Simulation summary

AgInS2 in R-3m was studied in r²SCAN + spin-orbit coupling (remark: The undoped crystal's own electrons and holes change the coefficient by 10 μV/K or more up to 10¹⁹ per cm³ at 600 K and up to 10²⁰ at 900 K, and the second set's often at heavier doping and lower temperature too. Those values, of which some even have their sign reversed, hang on the gap, and on giving electrons and holes the same relaxation time. r2SCAN usually makes a gap too narrow. HSE06 gives these bands a gap of 0.90 eV), where its intrinsic thermopower at 300 K with a scattering rate proportional to the density of states equals -630 μV/K, its intrinsic thermopower at 600 K with a scattering rate proportional to the density of states equals -342 μV/K and its intrinsic thermopower at 900 K with a scattering rate proportional to the density of states equals -249 μV/K. Within r²SCAN + spin-orbit coupling, CuCdAlTe3 in Cm (remark: The undoped crystal's own electrons and holes change the coefficient by 10 μV/K or more up to 10¹⁸ per cm³ at 900 K, and the second set's often at heavier doping and lower temperature too. Those values hang on the gap, and on giving electrons and holes the same relaxation time. r2SCAN usually makes a gap too narrow. HSE06 gives these bands a gap of 1.36 eV) is found to have an intrinsic thermopower at 600 K with a scattering rate proportional to the density of states of -738 μV/K and an intrinsic thermopower at 900 K with a scattering rate proportional to the density of states of -481 μV/K.